{"formula": "AgCaSr₂", "sg": "Pnma, orthorhombic", "xc": "DFT (r2SCAN)", "elastic constant (C44) [GPa]": 4.9, "elastic constant (C55) [GPa]": 12.6, "elastic constant (C66) [GPa]": 11.2}
{"formula": "PdRuLa₂C", "sg": "P4/mmm, tetragonal", "xc": "DFT (r2SCAN)", "elastic constant (C11) [GPa]": 164, "elastic constant (C12) [GPa]": 59.3, "elastic constant (C13) [GPa]": 37.5, "elastic constant (C33) [GPa]": 361, "elastic constant (C44) [GPa]": 9.6, "elastic constant (C66) [GPa]": 28.0}
{"formula": "Mg₆Ge₂Si", "sg": "Immm, orthorhombic", "xc": "DFT (r2SCAN)", "elastic constant (C44) [GPa]": 49.1, "elastic constant (C55) [GPa]": 51.8, "elastic constant (C66) [GPa]": 49.1}
{"formula": "EuH₂", "sg": "Pnma, orthorhombic", "xc": "DFT (r2SCAN)", "elastic constant (C44) [GPa]": 29.0, "elastic constant (C55) [GPa]": 32.6, "elastic constant (C66) [GPa]": 29.7}